Calculations on CaIrO3-type Al₂O₃ [#63] with the Bethe-Salpeter equation (on r2SCAN's bands, from G0W0's gap) yield a calculated excitation energy of the lowest bright exciton (using the G0W0 quasiparticle gap) of 7.45 eV.
Calculations on KMgCl3 [Pm-3m] with the Bethe-Salpeter equation (on r2SCAN's bands, from G0W0's gap) yield a calculated excitation energy of the lowest bright exciton (using the G0W0 quasiparticle gap) of 7.50 eV.